Calculated properties

Q: What does DFT-PBEsol give for CdPbSn2S3Se in Pm?
A: The lowest Γ-point phonon frequency excluding acoustic modes (imaginary reported as negative) is 42.20 cm^-1.

Q: What does SevenNet-l3i5 (machine-learned potential) give for BiSrBO4 in C2/m?
A: The lowest Γ-point phonon frequency excluding acoustic modes (imaginary reported as negative) is -67.64 cm^-1.

Task: estimate the DFT-PBEsol result for delafossite silver indium oxide (ε_[1-100] = -2.4%, uniaxial).
Answer: lowest Γ-point phonon frequency excluding acoustic modes (imaginary reported as negative) 82.42 cm^-1

Task: estimate the DFT-PBEsol result for CuLaBaO4 in I4mm.
Answer: lowest Γ-point phonon frequency excluding acoustic modes (imaginary reported as negative) 96.29 cm^-1

Q: What does DFT-r2SCAN give for scheelite-type scandium vanadate in I4_1/a (under biaxial strain of +1.5% in the (001) plane)?
A: The lowest Γ-point phonon frequency excluding acoustic modes (imaginary reported as negative) is 185.0 cm^-1, the mean electronic dielectric constant ε∞ is 5.533, the long-wavelength index of refraction (isotropic average) is 2.352 and the linear birefringence (e-ray index minus o-ray index) is -0.158.

Task: estimate the DFT-PBEsol result for Ge7Si in Cm ([100], [010] shear strain component = +2.25%).
Answer: lowest Γ-point phonon frequency excluding acoustic modes (imaginary reported as negative) 58.41 cm^-1

Q: What does MACE-MPA-0 (machine-learned potential) give for VTiC in P4/nmm?
A: The lowest Γ-point phonon frequency excluding acoustic modes (imaginary reported as negative) is 191.0 cm^-1.

Q: What does DFT-HSE06 give for SrLiP in P-6m2 (under biaxial strain of +2.4% in the (11-20) plane)?
A: The lowest Γ-point phonon frequency excluding acoustic modes (imaginary reported as negative) is 112.5 cm^-1.

Task: estimate the DFT-PBEsol result for PbFe3Ge2 in P-6m2 (using the Fe3Sn2Pb cell parameters).
Answer: lowest Γ-point phonon frequency excluding acoustic modes (imaginary reported as negative) 83.53 cm^-1

Q: What does DFT-PBEsol give for ilmenite-type magnesium metagermanate in R-3 (under biaxial strain of -3% in the (10-10) plane)?
A: The lowest Γ-point phonon frequency excluding acoustic modes (imaginary reported as negative) is 204.5 cm^-1.

Q: What does DFT-r2SCAN give for Lu3RhNi2 in P4/mmm?
A: The lowest Γ-point phonon frequency excluding acoustic modes (imaginary reported as negative) is 58.50 cm^-1.

Q: What does vdW-DF give for YFI2 in P6_3/mmc (under biaxial strain of -3% in the (11-20) plane)?
A: The lowest Γ-point phonon frequency excluding acoustic modes (imaginary reported as negative) is 23.64 cm^-1.